| Compound | Symmetry | Case | Method | Remark | Result |
|---|---|---|---|---|---|
| Ag2YGaGeO6 | C2 | at 3 GPa | HSE06 hybrid DFT | - | electron band mass 0.46 m₀ |
| Ta5Nb2Ni6 | R-3m, #166 | - | r2SCAN meta-GGA | - | magnitude of the Ni quadrupole coupling constant 3.09 MHz; highest-frequency Ni NQR line 1.63 MHz |
| HfWSi2C4 | P3m1, #156 | P3m1 configuration, 30% heteroatomic pairs | vdW-DF2 | doubtful: it includes the strain energy of another functional's geometry | energy relative to the P3m1 ordering with 20% unlike pairs 24.80 meV per atom |
| C4H14Br4N2Pb(-111) surface | P-1, #2 | outermost layer Br, subsurface HBr, from the bulk band edges | HSE06 hybrid DFT | - | surface ionization potential 6.28 eV |
| CsRb2PaS4 | C2/m, #12 | - | r²SCAN+rVV10 | - | Cs 5p orbital occupancy per atom 6.0; DOS-weighted average of E − E_VBM over occupied Cs 5p states -7.61 eV; Rb 4p orbital occupancy per atom 6.0; DOS-weighted average of E − E_VBM over occupied Rb 4p states -10.33 eV; Pa 6d orbital occupancy per atom 2.7; Pa 5f orbital occupancy per atom 1.7 |
| MgHgS2 | R3m | electrons | r²SCAN + SOC | - | maximum PF/τ at 300 K 1.5 ×10¹⁰ W/(m K² s); maximum PF/τ at 600 K 4.2 ×10¹⁰ W/(m K² s); maximum PF/τ at 900 K 7.6 ×10¹⁰ W/(m K² s) |
| Ag2In2Se3S | C2, #5 | free carriers (electrons) | HSE06 + SOC | - | absolute Seebeck coefficient S(T = 300 K) at doping level N = 1e+18 cm⁻³ -233 μV K⁻¹; absolute Seebeck coefficient S(T = 300 K) at doping level N = 1e+19 cm⁻³ -83 μV K⁻¹; absolute Seebeck coefficient S(T = 300 K) at doping level N = 1e+20 cm⁻³ -23 μV K⁻¹ |
| K2ZnCr4O14·2H2O | P-1, #2 | free carriers (electrons) | HSE06 + SOC | The electrons are so heavy that they may hop rather than move in bands, which the calculation assumes | absolute Seebeck coefficient S(T = 600 K) at doping level N = 1e+18 cm⁻³ -776 μV K⁻¹; absolute Seebeck coefficient S(T = 600 K) at doping level N = 1e+19 cm⁻³ -578 μV K⁻¹; absolute Seebeck coefficient S(T = 600 K) at doping level N = 1e+20 cm⁻³ -379 μV K⁻¹; absolute Seebeck coefficient S(T = 600 K) at doping level N = 1e+21 cm⁻³ -184 μV K⁻¹ |
| Mn6O7F5 | C2, #5 | - | r²SCAN+U | - | b-axis electron effective mass 1.2 m₀; electron effective mass at 2° from [101] 18 m₀ |
| F-43m GaP(110) on I-42d CuGaSe2(110) | - | - | r²SCAN+rVV10 with HSE06 band edges | - | barrier height for holes going from GaP to CuGaSe2 -0.194 eV; barrier height for electrons going from CuGaSe2 to GaP 0.655 eV |
| Pd2AuBi | P4/mmm, #123 | - | r2SCAN meta-GGA | - | CIE 1976 lightness 82; a* -1; CIE b* 2; chroma in the CIE L*a*b* colour space 2 |
| Cr2O5 | Pmmn | - | r²SCAN+U+rVV10 | - | Cr 3d orbital occupancy per atom 3.9; DOS-weighted average of E − E_VBM over occupied Cr 3d states -4.06 eV; O 2p orbital occupancy per atom 4.6; DOS-weighted average of E − E_VBM over occupied O 2p states -3.55 eV |
| AlAs(110)/CuInS2(110) stack | - | - | r²SCAN+rVV10 with HSE06 band edges | - | barrier height for holes going from AlAs to CuInS2 0.21 eV |
| Y4Mg5 | I4/mmm | - | r2SCAN meta-GGA | - | average atomic basin volume of yttrium from Bader analysis 25.6 Å³; average atomic basin volume of magnesium from Bader analysis 28.3 Å³ |
| PbVOBr4 | C2, #5 | - | r²SCAN+U+rVV10 shifted to the HSE06 gap | - | refractive index at 589 nm normal to the bc plane 2.33; refractive index along the b axis at 589 nm 2.42; n_c(589 nm) 2.46 |
| PtOF2 | Pca2_1, #29 | - | r²SCAN+rVV10 | elastically unstable | stiffness coefficient c11 194 GPa; stiffness coefficient c12 31.8 GPa; stiffness coefficient c13 90.9 GPa; stiffness coefficient c22 86.0 GPa; stiffness coefficient c23 29.6 GPa; stiffness coefficient c33 187 GPa |